Calculated properties

CeGdH<sub>2</sub>Br<sub>4</sub> [P-6m2]
functional: DFT-HSE06
calculated band gap: 3.87 eV

Cu<sub>6</sub>Zn<sub>3</sub>Sn<sub>3</sub>Se<sub>4</sub>S<sub>8</sub> [Cm]
functional: DFT-HSE06
calculated band gap: 0.93 eV

Tl<sub>3</sub>InSe<sub>4</sub> [I-42m]
functional: DFT-HSE06
calculated band gap: 0.90 eV

Ca<sub>2</sub>Sb [I4/mmm]
functional: GW (G0W0@HSE06)
calculated band gap: 0.75 eV